DFT results

[r2SCAN meta-GGA] Pt₃CoSi₄ (space group Cm, no. 8): cell volume V = 452.6 Å³, number of formula units Z = 4, volume per atom = 14.14 Å³
[DFT (PBEsol)] Na₂LiBiO₄ (space group P2/m, no. 10): cell volume = 95.92 Å³, number of formula units Z = 1, volume per atom = 11.99 Å³
[PET-OMAD-S (machine-learned potential)] La₄NAsSb₂ (space group P2/m, no. 10): unit-cell volume = 227.1 Å³, number of formula units Z = 1
[SevenNet-l3i5 (machine-learned potential)] LaPdInGa₂ (space group I-4m2, no. 119): volume of the unit cell = 213.9 Å³, number of atoms in the cell = 10, volume per atom = 21.39 Å³
[r2SCAN+rVV10] ordered GaTiTa₀.₇₅Nb₀.₂₅O₆ (space group Pm, no. 6): unit-cell volume (36 atoms) = 383.4 Å³, volume per atom = 10.65 Å³
[r2SCAN meta-GGA] MoPd₇ (space group I4/mmm, no. 139): unit cell volume = 238.4 Å³, number of atoms in the cell = 16
[r2SCAN meta-GGA] Er₂CBi (space group P6₃/mmc, no. 194): conventional cell volume (8 atoms) = 174.8 Å³, volume per atom = 21.85 Å³
[DFT (PBEsol)] antiperovskite Sr3SnO (space group Pm-3m): conventional cell volume = 132.8 Å³, number of atoms in the cell = 5
[HSE03] Ti3AuZn2 (space group P4mm): unit-cell volume (6 atoms) = 96.05 Å³
[r2SCAN meta-GGA] YPd₄Sn₁₂ (space group Im-3, no. 204): unit cell volume (34 atoms) = 837.4 Å³
[r2SCAN+rVV10] Bi₂OSe₂ (space group C2/m, no. 12): cell volume V (Z = 4) = 507.2 Å³
[r2SCAN meta-GGA] Ni₆CoSb (space group P-6m2, no. 187): unit cell volume (8 atoms) = 92.82 Å³, volume per atom = 11.60 Å³
[PET-OMAD-S (machine-learned potential)] Cu2CdTiS2Se2 (space group C2): unit cell volume = 336.3 Å³, number of atoms in the cell = 16, volume per atom = 21.02 Å³
[LAK] spinel-type potassium tetracyanomercurate: unit cell volume (88 atoms) = 2072 Å³
[r2SCAN meta-GGA] Ba2PdPtCu6 (space group R-3m): volume of the conventional unit cell (hexagonal axes) = 603.3 Å³, number of atoms in the cell = 30, volume per atom = 20.11 Å³
[PET-OMat-S (machine-learned potential)] K2LaReN4 (space group I-4) (remark: doubtful: it relaxed to a cell whose proportions differ from the given one's by over 8%): volume of the unit cell = 339.1 Å³, number of formula units Z = 2, volume per atom = 21.19 Å³
[r2SCAN meta-GGA] NbWSi₄ (space group C2/m, no. 12): unit cell volume (12 atoms) = 167.9 Å³
[DFT-LDA] Heusler TiNi₂Al: volume of the unit cell (16 atoms) = 192.5 Å³, volume per atom = 12.03 Å³
[r2SCAN+rVV10] MgCd₂Te₃ (space group Cmc2₁, no. 36): unit cell volume (Z = 4) = 820.8 Å³, volume per atom = 34.20 Å³
[r2SCAN+rVV10] K2TlPbBr6 (space group P21/c): cell volume (20 atoms) = 687.2 Å³
[r2SCAN+U+rVV10] VCl2 (space group Pnnm): cell volume V (Z = 2) = 125.0 Å³
[DFT (PBE)] YSb₂O₄Cl (space group P2₁/c, no. 14): volume of the unit cell = 272.3 Å³, number of atoms in the cell = 16, volume per atom = 17.02 Å³
[HSE06+D3] chalcopyrite lithium gallium telluride: cell volume V (16 atoms) = 446.2 Å³, volume per atom = 27.89 Å³
[PET-OMat-S (machine-learned potential)] Hf2ZrNi3Al3 (space group Amm2): unit cell volume = 283.5 Å³, number of atoms in the cell = 18
[rev-vdW-DF2] ZnSnO₂ (space group Pm, no. 6): volume of the conventional unit cell = 61.03 Å³, number of atoms in the cell = 4, volume per atom = 15.26 Å³
[LAK] CdHgTe₂ (space group P4/mmm, no. 123): volume of the conventional unit cell = 123.0 Å³, number of formula units Z = 1
[MS0] W₃NbC₂Si₂ (space group P3m1, no. 156): cell volume (Z = 1) = 104.0 Å³
[r2SCAN meta-GGA] C15 ZrW₂: unit cell volume = 444.7 Å³, number of atoms in the cell = 24, volume per atom = 18.53 Å³
[MACE-MPA-0 (machine-learned potential)] Ti₃Cr₂ (space group R-3m, no. 166): conventional cell volume (hexagonal axes) = 218.3 Å³, number of formula units Z = 3
[r2SCAN meta-GGA] Zr₂InC MAX phase (space group P6₃/mmc, no. 194): unit-cell volume (Z = 2) = 147.4 Å³
[r2SCAN+D4] Li₄BiSe₂I₃ (space group R-3m, no. 166): volume of the unit cell (hexagonal axes) = 1524 Å³, number of atoms in the cell = 60
[PET-MAD-S 1.6 (machine-learned potential)] Zn₇S₅Te₂ (space group R3m, no. 160): unit cell volume (hexagonal axes, Z = 3) = 923.8 Å³, volume per atom = 21.99 Å³